r2SCAN gives MgIn2N2 (R-3m, rhombohedral) an electron polaron coupling constant α of 0.286, an Eb (electron polaron) of 18 meV, an electron effective mass including polaronic renormalisation of 0.095 m0, a Fröhlich electron-phonon coupling parameter for holes of 0.946, an Eb (hole polaron) of 61 meV and a hole effective mass including the polaron correction of 0.76 m0.
r2SCAN+rVV10 predicts that Ba2HfTiSe6 (R-3m, rhombohedral) has a formation energy from the elements of -1.80 eV/atom.